DFT results

Crystal  Symmetry  System  Theory  Remark  Result
CsBeMnS3  Cmcm  -  r2SCAN  -  electron effective mass 1.50 m_0
Cm5Ru2O12  C2/m  -  r2SCAN  -  energy above the hull (EAH) 0.0 meV atom⁻¹; cohesive energy per atom 6.25 eV per atom; calculated density 10.09 g/cc; net magnetic moment 0.00 μB per formula unit; formation energy per atom including spin-orbit coupling -2.784 eV per atom
C18H10F2N2O4  P21/c  at 2 GPa  HSE06+D3(BJ)  -  computed Eg^dir 0.181 eV
K2SBr2Cl4  I4/m  -  r²SCAN+rVV10  -  energy above the hull (EAH) 17 meV atom⁻¹; cohesive energy per atom 2.59 eV per atom; calculated density 2.88 g/cc
Ir5 Si1 Ta2  Cmc21  -  r2SCAN  -  calculated density 18.84 g/cc; energy above the convex hull of competing phases 188 meV atom⁻¹; cohesive energy per atom 7.62 eV per atom; DOS at the Fermi level 0.65 per eV per atom
Mn2VS4  P-1  -  r2SCAN  -  elastic modulus c44 56.4 GPa; elastic modulus c55 41.2 GPa; elastic modulus c66 42.8 GPa; elastic modulus c14 -2.1 GPa; elastic modulus c15 19.9 GPa; elastic modulus c16 -12.1 GPa
I41/amd TiO2(101) on F-43m BeSe(110)  -  -  r²SCAN+rVV10  -  work of separation W_sep 1.23 J m⁻²; minimum distance across the interface d_min 1.59 Å; interface dipole (ID) -0.940 eV
monolayer PtSSe stacked on monolayer WSe2  -  -  HSE06 with r²SCAN's spin-orbit shift  -  computed band gap Eg of WSe2 1.72 eV; computed band gap Eg of PtSSe 2.11 eV
C15H22O3  P1  -  r²SCAN+rVV10  -  E(VB) − E(VB−1) 0.20 eV
Ag1 Ni1 S3 Sb1  P212121  Ni_Ag center, in the growth that favours it most  r²SCAN with HSE06 band edges  further charges may be stable  ΔEf(q = +1) with the Fermi energy at the VBM -0.54 eV; ΔEf(q = 0) with the Fermi energy at the VBM 0.33 eV; ΔEf(q = -1) with the Fermi energy at the VBM 1.73 eV
Te4 V5  I4/m  at 1.5 GPa  PBEsol+DMFT  -  maximum long-time d-shell magnetic moment in the paramagnetic phase 1.901 Bohr magnetons; max. d-shell μ_inst 2.580 Bohr magnetons
YF3  Pnma  Ru migration by the interstitial mechanism, orthorhombic, charge +1, unpaired electrons: 1  HSE06  -  migration energy barrier along the [0 1 0] direction 1.54 eV